DFT results

TiMoS3Se in P3m1
functional: optPBE-vdW
unit cell volume: 120.1 Å³
number of atoms in the cell: 6

FeTeS in Pmn21
functional: r²SCAN
cell volume V (6 atoms): 103.6 Å³

BaHgSiSr in F-43m, #216
functional: PBEsol
unit-cell volume (16 atoms): 489.3 Å³

ordered Ga₀.₄Al₀.₆As in I-4m2, #119
functional: PBEsol
volume of the unit cell: 455.4 Å³
number of atoms in the cell: 20
volume per atom: 22.77 Å³

BaZnOTe in P3m1
functional: HISS+SOC
volume of the unit cell (Z = 1): 102.3 Å³
volume per atom: 25.58 Å³

MgBe2Se3 in Cc
functional: PBEsol
unit cell volume: 470.2 Å³
number of atoms in the cell: 24
volume per atom: 19.59 Å³

InIrOsTi in F-43m, #216
functional: r2SCAN+rVV10
volume of the unit cell (16 atoms): 249.1 Å³

BrRhTe in R3m, #160
functional: r2SCAN+rVV10
volume of the unit cell (hexagonal axes): 227.6 Å³
number of atoms in the cell: 9

Sc4ZrRu5 in P4/mmm
functional: r²SCAN
unit-cell volume (10 atoms): 165.0 Å³

B₂CrO₆Sc in R-3, #148
functional: r2SCAN+U
unit cell volume (hexagonal axes, 30 atoms): 280.2 Å³

SmNi2Ge in Pnma
functional: PBE
volume of the unit cell (16 atoms): 264.0 Å³
volume per atom: 16.50 Å³

AlCoMn in P4/nmm, #129
functional: r²SCAN
cell volume V: 68.64 Å³
number of formula units Z: 2

anatase-type O₂Zr
functional: r²SCAN
unit-cell volume (12 atoms): 172.6 Å³

Na₂SSeSr in C2/m, #12
functional: PBEsol
cell volume V (20 atoms): 513.6 Å³

Cu₂P₂Y in P-3m1, #164
functional: r²SCAN
unit-cell volume (Z = 1): 84.10 Å³

AgNa₂Sn in F-43m, #216
functional: r²SCAN
unit cell volume (Z = 4): 353.1 Å³

MgCd3Se2Te2 in P3m1
functional: HSE06
unit cell volume (8 atoms): 253.5 Å³
volume per atom: 31.68 Å³

Ti6MoFe in Pm-3
functional: r²SCAN
volume of the unit cell (8 atoms): 124.2 Å³

CoF₁₂Mo₂ in P-1, #2
functional: r2SCAN+U+rVV10
unit cell volume (Z = 1): 193.4 Å³
volume per atom: 12.89 Å³

NbPd₃ in P6₃/mmc, #194
functional: LAK
volume of the conventional unit cell (Z = 2): 130.5 Å³
volume per atom: 16.31 Å³

InBr in Fm-3m
functional: HSE06
volume of the unit cell (Z = 4): 301.7 Å³

CoGe₂Ni₃Si₂ in Amm2, #38
functional: PBEsol
unit-cell volume (16 atoms): 191.0 Å³
volume per atom: 11.94 Å³

Br₃CsI₃KS in R3m, #160
functional: SevenNet-l3i5+D3(BJ) (machine-learned potential)
unit cell volume (hexagonal axes): 975.6 Å³
number of atoms in the cell: 27
volume per atom: 36.13 Å³

CaCu32Hg15O64 in I-4
functional: r2SCAN+U
cell volume: 2480 Å³
number of formula units Z: 2